DFT results

crystal & symmetry & theory & reflectance dip wavelength [nm] & reflectance at the dip [%] \\
\hline
Mg2 Pd4 Sn3 & C2/m & r2SCAN meta-GGA & 410 & 37 \\
La1 Zn2 Zr1 & P4/mmm & r2SCAN meta-GGA & 600 & 52 \\
Cu1 Ir2 Ti3 & Cmmm & r2SCAN meta-GGA & 470 & 42 \\
YIr2Al3 & P6/mmm & r2SCAN meta-GGA & 440 & 34 \\
Ca2Cu3AgAs4 & P-4m2 & r2SCAN meta-GGA & 620 & 33 \\
Ba2Mg5Zn5 & Pmmm & r2SCAN meta-GGA & 460 & 64 \\
C1 Ru1 V2 & R$\bar{3}$m & r2SCAN meta-GGA & 580 & 61 \\
Mn2 Ta1 Ti3 & P4/mmm & r2SCAN meta-GGA & 510 & 51 \\